First-principles data

1. GdAl3 in R-3m: DFT-r2SCAN V/N 19.6 Å^3/atom